Computed values

Within PBE0, a Li–Y defect pair (Li_Al–Y_Al) in aluminium nitride is found to have a metastable transition level above valence band (0/-1) of 1.50 eV.

Mg2Si2AsP3 (space group C2) was studied in r2SCAN, where its isochoric specific heat at 298 K equals 0.617 J/(g K).

MnRhPt2 (space group P4/mmm) was studied in r2SCAN, where its resistivity times mean free path along worst axis equals 11.2 ×10⁻¹⁶ Ω m².

Within AM05, nickelphosphide (trinickel phosphide) is found to have a net magnetic moment of 0.00 μB/atom.